Computed values

We ran r2SCAN+rVV10 on a random alloy of AgInSe1.25S0.75 [I-42d] and found that its mixing energy is 2.3 meV atom⁻¹, its interaction parameter Ω is 0.020 eV per shared site, its density is 5.47 g/cm^3 and its relative volume deviation from Vegard's law is -0.3 %.

When Nb₃Ru₄Zn [I4/mmm] is calculated with DFT-r2SCAN, the closest Nb–Ru contact distance is 2.66 Å and the closest Ru–Zn contact distance is 2.69 Å.

When C₁₈H₁₆O₄ [P1̄] is calculated with DFT-HSE06, the theoretical direct band gap is 3.35 eV and the bandgap calculated with spin–orbit coupling (SOC) is 3.32 eV.

When MgNbRuRh [F4̄3m] is calculated with DFT-r2SCAN, the cell volume per atom is 15 A^3/atom.

We ran DFT-r2SCAN on the interface between TiSe and AlGaN₂ (101̄0) and found that its areal energy density of the interface is 0.68 J/m².

We ran HSE06+D3 on 3C-AlN and found that its E_f is -1.6 eV per atom. Experiment gives AlN (wurtzite, P63mc) a formation enthalpy of -318.4 kJ/mol (300 K).

When BaSbO₂Cl [Cmcm] is calculated with DFT-PBEsol, the E_f is -2.2 eV per atom.

When HfNiRu₂B [P4/mmm] is calculated with DFT-r2SCAN, the absorptive part ε2 of the interband dielectric function averaged from 800 to 2500 nm is 19.

When SmCuSn [P6₃mc] is calculated with DFT-r2SCAN, the imaginary part of the interband dielectric function at 3 eV is 11 and the imaginary part of the interband dielectric function at 5 eV is 10.

When Ir₆ZnAl₅ [Cmmm] is calculated with DFT-r2SCAN, the shear modulus G is 138 GPa and the Young's modulus (Y) is 350 GPa.

When TlHgBr₃ [P2₁/m] is calculated with DFT-HSE06, the theoretical Eg is 2.9 eV.

We ran DFT-r2SCAN on Ca₂ZnAsP [Cmc2₁] and found that its position of the strongest Raman peak is 120 1/cm, its percent area of the most intense Raman band is 17, its Raman efficiency dS/dΩ of the most intense line is 420 ×10⁻⁹ per cm per sr, its summed Raman efficiency ΣS_i (all peaks) is 2500 ×10⁻⁹ per cm per sr and its directionally averaged high-frequency permittivity is 8.80.

When a B interstitial (Bᵢ) in triclinic Mg₂B₂O₅ is calculated with r2SCAN with HSE06 band edges (remark: further charges may be stable), the zero-phonon line for hole capture in charge state -3 is 6.26 eV, the relaxation energy for hole capture in charge state -3 is 2.42 eV, the luminescence band maximum for radiative capture of a hole by the defect with charge -3 is 3.84 eV and the emission FWHM at 300 K for hole capture in charge state -3 is 1.05 eV.

When Cu (110) [Fm3̄m] on MgCl₂ (0001) [P3̄m1] is calculated with r2SCAN+rVV10 (remark: this method failed a lab check: work of separation), the ideal work of separation is 0.289 J/m².

When VPt4Ge3 [I4/mmm] (on the lattice of VRu4Ge3) is calculated with PBEsol+DMFT, the largest long-lived d-shell local moment in the paramagnetic state is 1.979 μB and the max. d-shell μ_inst is 2.483 μB.

When ordered ZnTe₀.₅Se₀.₅ [R3m] (start: r²SCAN) is calculated with GW (G0W0 from r2SCAN), the theoretical Eg is 1.8 eV. Experiment gives ZnTe0.5Se0.5 (alloy, F-43m) a band gap of 2.12 eV.

When SrLaVO₄ [Cc] is calculated with DFT-r2SCAN, the Neel temperature is 187 K, the magnetic transition temperature from mean-field theory (MFT) is 435 K, the magnon energy bandwidth is 189 meV and the largest spin-wave velocity is 37 km/s. Experiment gives SrLaVO4 (I4/mmm) a Néel temperature of 10 K (approximate, susceptibility and muSR).

When ordered TiRhSb₀.₇₅As₀.₂₅ [P4̄3m] is calculated with DFT-HSE06, the electron band mass is 0.59 m_e.

When hole carriers in Sr₂(NO₃)(OH)₃ [P6̄2m] is calculated with HSE06 + SOC (remark: The holes are so heavy that they may hop rather than move in bands, which the calculation assumes), the thermopower S with 1e+18 carriers/cm³ at 300 K is 789 uV/K, the thermopower S with 1e+19 carriers/cm³ at 300 K is 591 uV/K, the thermopower S with 1e+20 carriers/cm³ at 300 K is 393 uV/K and the thermopower S with 1e+21 carriers/cm³ at 300 K is 198 uV/K.

We ran DFT-r2SCAN on Ti₅Pb₃ [Cmcm] and found that its density is 8.93 g/cm^3, its energy above the convex hull of competing phases is 42 meV atom⁻¹, its cohesive energy of the solid is 4.09 eV per atom and its DOS at EF is 0.65 per eV per atom.

We ran HSE06 + SOC on hole carriers in ReO3-type UO₃ and found that its max. power factor/τ (T = 300 K) is 7.1 ×10¹⁰ W/(m K² s), its max. power factor/τ (T = 600 K) is 20 ×10¹⁰ W/(m K² s) and its max. power factor/τ (T = 900 K) is 35 ×10¹⁰ W/(m K² s).

When MgScTi [P3m1] is calculated with DFT-r2SCAN, the lowest zone-centre optic mode frequency (negative when imaginary) is 103.0 1/cm.

When Ag2CuI3 [Cmc21] is calculated with r2SCAN+rVV10, the E_f is -0.2 eV per atom.

When Mg6OsS6O2 [I4/mmm] is calculated with PET-OMat-S (machine-learned potential), the cell volume per atom is 17 A^3/atom.